[GGA-PBEsol] LaNiAgGa [R3m]: volume of the unit cell (hexagonal axes) = 238.1 Å³, number of formula units Z = 3, volume per atom = 19.85 Å³
[r²SCAN] Rh14ZnAl [P4/mmm]: volume of the unit cell = 219.2 Å³, number of atoms in the cell = 16